Simulation summary

Cs$_{2}$Ag$_{2}$ZrTe$_{4}$ (space group C222) was studied in r2SCAN+rVV10, where its unit cell volume (Z = 2) equals 651.6 Å³. Within DFT (r2SCAN), Ba$_{2}$LuAg$_{5}$S$_{6}$ (space group C2/m) is found to have a unit cell volume of 644.8 Å³ and a number of atoms in the cell of 28. V3O5 (space group Cc) was studied in r2SCAN+U, where its unit cell volume equals 320.6 Å³ and its number of formula units Z equals 4. MnPd$_{6}$Au$_{12}$ (space group R-3) was studied in DFT (r2SCAN), where its unit cell volume (hexagonal axes, 57 atoms) equals 969.0 Å³. Ca$_{3}$P$_{4}$ (space group Fdd2) was studied in DFT (r2SCAN), where its unit cell volume (56 atoms) equals 1255 Å³. Within SevenNet-0 (machine-learned potential), Rb2CsYF6 (space group Fm-3m) is found to have a unit cell volume of 998.0 Å³ and a number of atoms in the cell of 40. La$_{4}$Ni$_{2}$Au$_{5}$ (space group P2/m) was studied in DFT (r2SCAN), where its cell volume equals 259.9 Å³, its number of formula units Z equals 1 and its volume per atom equals 23.63 Å³. Within DFT-PBEsol, La$_{2}$AgGe$_{3}$Si$_{3}$ (space group Amm2) is found to have a cell volume (18 atoms) of 377.4 Å³. Ag$_{2}$HgSnSe$_{2}$S$_{2}$ (space group C2) was studied in r2SCAN+rVV10, where its unit cell volume (16 atoms) equals 411.7 Å³. cubic strontium difluoride (space group Fm-3m) was studied in DFT-PBE, where its cell volume (Z = 4) equals 201.0 Å³. Within DFT-PBEsol, ST12 germanium is found to have a unit-cell volume of 246.1 Å³, a number of atoms in the cell of 12 and a volume per atom of 20.51 Å³. Within DFT (r2SCAN), Ag$_{2}$CdPbO$_{4}$ (space group I-42m) is found to have a volume of the unit cell (Z = 2) of 272.0 Å³. Within PET-OMAD-S (machine-learned potential), AgIn (space group Cmcm) is found to have a cell volume V of 162.3 Å³ and a number of formula units Z of 4. La7Hf (space group Fm-3m) was studied in DFT (LDA), where its cell volume V equals 961.9 Å³, its number of atoms in the cell equals 32 and its volume per atom equals 30.06 Å³. Sc3FeC4 (space group Immm) was studied in SevenNet-0 (machine-learned potential), where its unit cell volume (16 atoms) equals 179.5 Å³. Cd$_{2}$SnGeAs$_{4}$ (space group I-42m) was studied in DFT (r2SCAN), where its cell volume V equals 429.6 Å³ and its number of formula units Z equals 2.